{"compound": "Mg6Ga5Sn", "space_group": "Immm, #71", "system": "119Sn Mössbauer effect", "method": "DFT (r2SCAN)", "Sn isomer shift δ (vs. CaSnO3 or SnO2) [mm/s]": 2.22, "electric quadrupole splitting at the tin nucleus [mm/s]": 0.61, "Vzz(Sn) [×10²¹ V/m²]": -7.32, "asymmetry parameter η of the Sn EFG tensor": 0.05}
{"compound": "K4ZnAs2", "space_group": "R-3m, #166", "method": "HSE06 + SOC", "a-axis electrical conductivity per relaxation time σ/τ of the undoped material at 900 K [×10¹⁸ per Ω m s]": 0.0025, "conductivity-to-relaxation-time ratio (undoped, c direction, 900 K) [×10¹⁸ per Ω m s]": 0.0027}